Computed values

crystal  space group  functional  result  lab value
Mg2GeO4 (magnesium orthogermanate)  P4122, no. 91  DFT-HSE06  calculated minimum direct band gap 5.73 eV; density 4.28 g/cm³; energy relative to the most stable decomposition products 19 meV atom⁻¹  Mg2GeO4 (olivine, Pnma): density = 4.029 g/cm³ (single crystal, 298 K); Mg2GeO4 (spinel, Fd-3m): optical gap = 5.1 eV (film, spectroscopic ellipsometry)
CaSc5Al2  Amm2, no. 38  DFT-PBE  density 2.88 g/cm³; energy relative to the most stable decomposition products 97 meV atom⁻¹; atomization energy per atom 3.84 eV/atom; electronic DOS g(EF) 1.43 per eV per atom  -